Calculated properties

When CoPdNi2 in P4/mmm is calculated with r2SCAN+rVV10, the total spin moment per formula unit is 3.93 μB.
We ran r2SCAN+rVV10 on Na3Te2I in P63/mmc and found that its total spin moment per formula unit is 0.00 μB.
We ran r²SCAN on the Mn-Fe-Sn compound MnFeSn4 in I422 and found that its total spin moment per formula unit is 0.00 μB.
We ran r2SCAN+rVV10 on alacranite (As8S9) in P2/c and found that its total spin moment per formula unit is 0.00 μB.
We ran r²SCAN on Ag8Cu8Hg7CoGe8S32 in I-4 and found that its total spin moment per formula unit is 0.00 μB.
When LaCuSb2 in P4/nmm is calculated with r²SCAN, the total spin moment per formula unit is 0.00 μB.
We ran HSE06 on cesium copper oxide (CsCu3O2) in P-3m1 and found that its total spin moment per formula unit is 0.00 μB.
When CuGaI4 in I-4 is calculated with r²SCAN, the total spin moment per formula unit is 0.00 μB.
We ran HSE06 on PbThCl3F3 in P-6 and found that its total spin moment per formula unit is 0.00 μB.
We ran r²SCAN on lithium iridium sulfide (LiIrS2) in R-3m and found that its total spin moment per formula unit is 0.00 μB.
When Mn3Fe3GaSi in R3m is calculated with PBE (remark: doubtful; another spin order may be lower), the total spin moment per formula unit is 4.05 μB.
When Sc6C2S in P-31m is calculated with r²SCAN, the total spin moment per formula unit is 0.00 μB.
We ran r²SCAN on palladosilicide (dipalladium silicide) and found that its total spin moment per formula unit is 0.00 μB.
When Li7Sn3 in P21/m is calculated with PBE, the total spin moment per formula unit is 0.00 μB.
When the Nb-Cu-Al compound NbCuAl in Cmcm is calculated with PBE, the total spin moment per formula unit is 0.00 μB.
When bismuth tin telluride (BiSnTe3) in R3m is calculated with r2SCAN+rVV10, the total spin moment per formula unit is 0.00 μB.
When the Pd-Sn compound PdSn4 in P3121 is calculated with r²SCAN, the total spin moment per formula unit is 0.00 μB.
When bismuth nickel cobalt sulfide (Bi2Ni5Co4S8) in C2/m is calculated with r2SCAN+rVV10, the total spin moment per formula unit is 5.56 μB.
When platinum tungsten oxide (Pt2WO5) in Cm is calculated with r²SCAN (remark: the magnetic order is undecided), the total spin moment per formula unit is 0.1 μB.
When Fe3SO6 in R3 is calculated with PBE+U (remark: another spin order may be lower), the total spin moment per formula unit is 4.0 μB.
We ran PBE on KNi2S2 in I4/mmm (remark: doubtful) and found that its total spin moment per formula unit is 0.86 μB.
When palladium osmium oxide (PdOs2O6) in Immm is calculated with r²SCAN, the total spin moment per formula unit is 0.00 μB.
When trimanganese silicide in P63/mmc is calculated with r²SCAN (remark: not the ground state), the total spin moment per formula unit is 9.61 μB.
When strontium yttrium scandium telluride (SrYScTe4) in Pnma is calculated with r²SCAN, the total spin moment per formula unit is 0.00 μB.
We ran r2SCAN+rVV10 on LiGaSi2SeS in P-3m1 and found that its total spin moment per formula unit is 0.00 μB.
We ran PBE+U on lithium iron manganese oxide (Li2FeMn3O8) in R-3m (remark: another spin order may be lower) and found that its total spin moment per formula unit is 14.99 μB.
When rubidium bismuth selenide (Rb3BiSe3) in P213 is calculated with r2SCAN+rVV10, the total spin moment per formula unit is 0.00 μB.
When scandium titanium oxide (Sc3TiO) in Pm-3m is calculated with HSE06 (remark: not the ground state), the total spin moment per formula unit is 3.43 μB.
When orthoferrite samarium ferrite is calculated with revTPSS (remark: in its own antiferromagnetic order; 4f moments left out), the total spin moment per formula unit is 0.00 μB.
We ran TM on the Fe-Ga compound FeGa in P6/mmm (remark: other calculations of this phase find no net moment) and found that its total spin moment per formula unit is 1.83 μB.
When yttrium aluminum germanide (YAl2Ge2) in P-3m1 is calculated with r²SCAN, the total spin moment per formula unit is 0.00 μB.
When Fe2Ga2Se5 in P-3m1 is calculated with PBEsol+SOC (remark: not the ground state), the total spin moment per formula unit is 7.26 μB.